Computed values

At the DFT-r2SCAN level, BaF₅Rh (space group C2/c) shows an atomic volume of 18 Å³ per atom. At the DFT-PBEsol level, CaCoGe₂Ni (space group P4₂/mmc) shows an atomic volume of 16 Å³ per atom. At the HSE06+D3 level, BaBeTe₂ (space group I-42d) shows an atomic volume of 29 Å³ per atom. According to DFT-r2SCAN, La2Mg4RhAu (space group Amm2) has an atomic volume of 24 Å³ per atom.